We ran r2SCAN+U on β-cobalt tetraborate and found that its highest phonon frequency is 1324 cm-1, its highest longitudinal phonon frequency at gamma is 1324 cm-1, its mean phonon frequency is 656 cm-1, its Debye temperature of the mean phonon frequency is 1258 K, its widest phonon gap is 0 cm-1 and its zero point energy is 122.0 meV/atom.
When monoclinic Cs2NaMnF6 (space group C2/m, No. 12) is calculated with r2SCAN+U, the bulk over shear modulus is 2.06, the longitudinal sound speed is 3.75 km/s, the transverse sound speed is 2.03 km/s, the mean sound speed is 2.27 km/s, the Debye temperature is 262 K and the minimum lattice thermal conductivity is 0.65 W/(m K).
When amorphous Ge42Te35Se23 is calculated with DFT (r2SCAN) (remark: a learned potential made the glass), the static dielectric constant is 17.972.
We ran PBEsol+DMFT on rhombohedral Ti2Nb2Ge3 (space group R-3m, No. 166) and found that its largest lasting moment of a d shell in the paramagnet is 0.070 μB, its largest instantaneous moment of a d shell is 1.705 μB and its mass enhancement of the quasiparticles is 1.141.
When a substitutional Li impurity at the Mg site (LiMg) in orthorhombic MgBeO2 (space group Pna21, No. 33) is calculated with r2SCAN with HSE06 band edges (remark: further charges may be stable), the zero phonon line (electron capture at charge 0) is 4.71 eV, the relaxation energy (electron capture at charge 0) is 1.49 eV, the mean phonon energy (electron capture at charge 0) is 83 meV, the lower bound on the Huang Rhys factor (electron capture at charge 0) is 18.0, the classical barrier to nonradiative capture (electron capture at charge 0) is 1.74 eV and the emission peak if radiative (electron capture at charge 0) is 3.22 eV.
We ran DFT-PBEsol on the (110) surface of tetragonal Hf3Mn2Pd (space group P4/mmm, No. 123) (9.0 Å thick) and found that its density of states within about 0.2 eV of the Fermi level is 0.982 states/eV per atom, its spin polarisation near the Fermi level is -44.92 % and its largest spin moment on one atom is 1.939 μB.
We ran r2SCAN, at 300 K with vibrations on tetragonal PbCeN (space group P4/nmm, No. 129) and found that its volume at 300 K with vibrations by r2SCAN is 22.99 Å³ per atom.
When Mo2W2S5Te3 (space group P3m1) is calculated with r2SCAN+rVV10, the volume is 20.5 Å³/atom.
When orthorhombic LiCuNpO4 (space group Imma, No. 74) is calculated with DFT (r2SCAN), the sizes of spin moments (with spin-orbit coupling, Np) is 0.89 μB and the net spin moment (with spin-orbit coupling) is 0.95 μB per formula unit.
When tetragonal WPtNi2Ge2 (space group P4mm, No. 99) is calculated with hybrid DFT (HSE06), the energy of formation is -0.14 eV/atom.
When Zr4FeZn (space group P4/mcc) is calculated with DFT (r2SCAN), the bulk modulus is 100 GPa.
When monoclinic Rb2WCl6 (space group C2/m, No. 12) is calculated with r2SCAN+U+rVV10, the rms displacement at 298 K (Rb, a) is 0.196 Å, the rms displacement at 298 K (Rb, b) is 0.179 Å, the rms displacement at 298 K (Rb, c) is 0.185 Å, the rms displacement at 298 K (W, a) is 0.153 Å, the rms displacement at 298 K (W, b) is 0.136 Å and the rms displacement at 298 K (W, c) is 0.142 Å.
When Cu2Al2Te3S (space group C2) is calculated with r2SCAN and r2SCAN+rVV10 (remark: signs depend on the cell's orientation), the Pockels coefficient (r22) is -0.71 pm/V and the Pockels coefficient (r61) is 0.30 pm/V.
When tetragonal Rb2CaBr2I2 (space group I4/mmm, No. 139) (at the lattice parameters of Rb2CaCl2I2) is calculated with PET-MAD-S 1.6 (machine-learned potential), the shear modulus (Hill average) is 7.44 GPa, the Young's modulus (Hill average) is 20.18 GPa, the elastic constant C11 is 62.68 GPa, the elastic constant C12 is 14.17 GPa, the elastic constant C13 is 8.09 GPa and the elastic constant C33 is 34.69 GPa.
We ran PET-MAD-S 1.6 (machine-learned potential) on tetragonal LuNb2Al4 (space group I4/mmm, No. 139) (biaxial ε∥ = +3%, (001) plane) and found that its energy relative to the unstrained cell is 21.21 meV/atom and its mean in-plane stress, positive in tension is 5.984 GPa.
We ran r2SCAN and r2SCAN+rVV10 on tetragonal BaGe2As2 (space group P42mc, No. 105) and found that its electronic permittivity is 12.4, its ionic permittivity is 6.98, its refractive index is 3.52, its birefringence is 0.251, its reflectance below the gap is 0.310 and its electronic polarisability is 25.0 Å³ per formula unit.
When RbKNpBr6 (space group P-31c) is calculated with hybrid DFT (HSE06), the computed least direct gap is 3.08 eV.
We ran r2SCAN+rVV10 on rhombohedral SnSb2Te4(0001)/rhombohedral LaAlO3(01-12) and found that its shortest distance across is 2.03 Å.
When tetragonal Zr4TcZn3 (space group P4/mmm, No. 123) is calculated with DFT (r2SCAN), the volume is 18.3 Å³/atom.
When Ba3SrRu2O9 (space group C2/c) is calculated with DFT (r2SCAN), the quadrupole coupling size (Ru) is 22.4 MHz and the highest NQR line (Ru) is 6.35 MHz.
We ran DFT (r2SCAN) on orthorhombic RbLaF4 (space group Pnma, No. 62) and found that its elastic constant (C44) is 19.7 GPa, its elastic constant (C55) is 28.1 GPa and its elastic constant (C66) is 28.8 GPa.
We ran DFT (r2SCAN) on orthorhombic Ag3Au2Ga3 (space group Cmcm, No. 63) and found that its interband ε2 (0.5 eV) is 123, its interband ε2 (0.75 eV) is 95, its interband ε2 (1 eV) is 57, its interband ε2 (1.25 eV) is 41, its interband ε2 (1.5 eV) is 33 and its interband ε2 (2 eV) is 20.
When orthorhombic YNi4Zn (space group Cmmm, No. 65) is calculated with DFT (r2SCAN), the states at the Fermi level is 0.68 per eV per atom.
We ran DFT (r2SCAN) on triclinic Sr2La2MgTi3O12 (space group P1, No. 1) and found that its bulk over shear modulus is 1.79, its longitudinal sound speed is 7.02 km/s, its transverse sound speed is 3.97 km/s, its mean sound speed is 4.42 km/s, its Debye temperature is 574 K and its minimum lattice thermal conductivity is 1.6 W/(m K).